SnCu2BaSe4 (Ama2, no. 40), electron transport | r²SCAN + spin-orbit coupling (remark: The undoped crystal's own electrons and holes change the coefficient by 10 μV/K or more up to 10¹⁸ per cm³ at 900 K, and the second set's often at heavier doping and lower temperature too. Those values hang on the gap, and on giving electrons and holes the same relaxation time. r2SCAN usually makes a gap too narrow) | max. power factor/τ (T = 300 K): 6.9 ×10¹⁰ W/(m K² s) | max. power factor/τ (T = 600 K): 16 ×10¹⁰ W/(m K² s) | max. power factor/τ (T = 900 K): 21 ×10¹⁰ W/(m K² s)
NpScBa2S6 (P2_1/c, no. 14) | r²SCAN+rVV10 | mean Ba Bader volume: 26.7 Å^3 | mean Sc Bader volume: 10.0 Å^3 | mean Np Bader volume: 17.6 Å^3 | mean S Bader volume: 29.2 Å^3
VY3O7 (C222_1, no. 20) | DFT (r2SCAN) | formation energy from the elements: -3.48 eV atom⁻¹
hexagonal GaN, substitutional Al on the Ga site adjacent to substitutional P on the N site (AlGa–PN) | DFT (r2SCAN) | ε(+1/0) − Ev: -0.08 eV
NbHoSr2O6 (P2_1/c, no. 14) | DFT (r2SCAN) | slope of ω(P) for the highest-energy phonon: 5.6 cm-1/GPa | mode Grüneisen parameter γ(ω_max): 1.08 | minimum mode Grüneisen parameter γ_min (ω ≥ 50 cm-1): 0.37 | B: 151 GPa
Ga2Zn4Hf3 (C2/m, no. 12) | DFT (r2SCAN) | formation energy from the elements: -0.40 eV atom⁻¹
LiNaRbP (R3m, no. 160) | hybrid DFT (HSE06) | calculated band gap: 0.64 eV
Ga2Mg2Se5 (P-3m1, no. 164), at 600 K | r²SCAN+rVV10 | phonon frequency below which 50% of the heat is carried: 54 1/cm | phonon frequency below which 90% of the heat is carried: 101 1/cm
Rh (P6_3/mmc, no. 194), -1% biaxial strain in the (0001) plane | PBEsol+DMFT | highest long-lived on-site d-electron moment in the paramagnetic (PM) phase: 0.147 μ_B | maximum equal-time d-shell moment: 1.326 μ_B | mass enhancement m*/m: 1.225
Ga4La3Si4 (C2/m, no. 12) | DFT (r2SCAN) | Im ε_inter at ħω = 0.5 eV: 77 | Im ε_inter at ħω = 0.75 eV: 47 | Im ε_inter at ħω = 1 eV: 33 | Im ε_inter at ħω = 1.25 eV: 28 | Im ε_inter at ħω = 1.5 eV: 25 | Im ε_inter at ħω = 2 eV: 19
NbHfSc2O (P4/mmm, no. 123) | LAK | density of states N(E) averaged over approximately EF ± 0.2 eV: 0.756 states/eV per atom
AgTlI2 (I4/mcm, no. 140) | r²SCAN+rVV10 | incompressibility: 25 GPa
Sc4CSb2N (P-3m1, no. 164) | DFT (r2SCAN) | Sc 3d partial density of states at the Fermi level per eV per Sc atom: 0.75 | C 2p partial density of states at the Fermi level per eV per C atom: 0.029 | Sb 5s partial density of states at the Fermi level per eV per Sb atom: 0.017 | Sb 5p partial density of states at the Fermi level per eV per Sb atom: 0.40 | N 2p partial density of states at the Fermi level per eV per N atom: 0.066
USr6O8 (Fm-3m, no. 225), at 300 K | r²SCAN+U | phonon frequency below which 50% of the heat is carried for a grain size of 100 nm: 61 1/cm | phonon frequency below which 90% of the heat is carried for a grain size of 100 nm: 215 1/cm
Pu2Zr2O7 (Fd-3m) | DFT (r2SCAN) | magnetic moment on the plutonium atom: 4.38 μ_B
SrS2C2N2 (C2/c, no. 15) | DFT (r2SCAN) | electron-phonon contribution to the band gap temperature coefficient at room temperature (fixed lattice): -1.60 meV/K | electron-phonon zero-point renormalization of the band gap (fixed lattice): -416 meV | electron-phonon renormalization of the band gap at room temperature (fixed lattice): -756 meV